Ni6AuCu2Sn3 (I4/mmm), neutral H interstitial, 24-atom cell, from the pure elements; LDA (remark: doubtful: it includes the strain energy of another functional's geometry); formation enthalpy: 0.07 eV
intermetallic Pt<sub>5</sub>Ga<sub>3</sub> (Pbam); LDA; DOS within ~0.4 eV of E<sub>F</sub>: 0.302 states/eV per atom
YRh4Ge6 (I-42m); r2SCAN; calculated E<sub>gap</sub>: 0.00 eV
As2Se3 (P-1); HSE06+SOC; intrinsic Seebeck coefficient along the direction of highest electrical conductivity at 900 K: -245 μV/K; intrinsic S at T = 900 K along the principal axis with the second-largest σ: -78 μV/K; thermopower S at 900 K (undoped, direction of third-highest electrical conductivity): 21 μV/K
ordered Na<sub>1.5</sub>Li<sub>0.5</sub>BeF<sub>4</sub> (P2<sub>1</sub>/c); r²SCAN+SOC; valence-band spin splitting Δ<sub>v</sub>: 0.00 meV; valence-band spin-splitting constant: 0.00 eV Å; conduction-band spin splitting Δ<sub>c</sub>: 0.00 meV; conduction band spin splitting parameter α<sub>c</sub>: 0.00 eV Å
KBBr<sub>4</sub> (Pmn2<sub>1</sub>); r²SCAN+rVV10; B quadrupolar coupling magnitude: 0.050 MHz; highest-frequency B NQR line: 0.026 MHz
MnCuTlTe<sub>2</sub>Se (P2<sub>1</sub>/m); r²SCAN+rVV10; magnetic moment: 0.56 μB/atom
Mg3HfZrTiN6 (C2); PBEsol; average high-frequency dielectric constant: 9.605; zero-frequency electronic refractive index (directional average): 3.099
Tl(0001) on a CaMoO<sub>4</sub>(001) (scheelite structure) substrate; r²SCAN+rVV10; interfacial spacing d: 2.85 Å
KNpSn<sub>2</sub>Cl<sub>8</sub> (potassium neptunium tin chloride) (P-1); r²SCAN+U; magnetic moment: 0.33 μB/atom
Ba3In2O6 (I4/mmm), +2% biaxial strain in the (110) plane; HSE06; calculated lowest direct band-gap energy E<sub>dir</sub>: 2.701 eV
In<sub>2</sub>B<sub>2</sub>N<sub>3</sub>As (R3m); r2SCAN; ΔH<sub>f</sub>: -0.01 eV per atom
PtSeBr<sub>2</sub> (P2<sub>1</sub>/m); r²SCAN+rVV10; lowest optical-branch frequency at the BZ center (negative for an imaginary mode): 45.81 1/cm
Ba<sub>2</sub>Bi<sub>3</sub>Sb<sub>2</sub> (barium bismuth antimonide) (C2/m); r²SCAN+rVV10; energy width ΔE of the hyperbolic window: 0.00 eV; average interband ε₂ between 800 and 2500 nm: 27
intermetallic Sc<sub>2</sub>Hf<sub>2</sub>Pd<sub>9</sub>Pt<sub>3</sub> (Cm); PET-OMat-S (machine-learned potential); mean atomic volume: 16.1 A^3/atom
RuAcSiH (P4/nmm); r2SCAN; Ac 6d PDOS at E<sub>F</sub> (states/eV/Ac atom): 0.34; Ac 5f PDOS at E<sub>F</sub> (states/eV/Ac atom): 0.071; Ru 4d PDOS at E<sub>F</sub> (states/eV/Ru atom): 0.30; Si 3p PDOS at E<sub>F</sub> (states/eV/Si atom): 0.21; H 1s PDOS at E<sub>F</sub> (states/eV/H atom): 0.022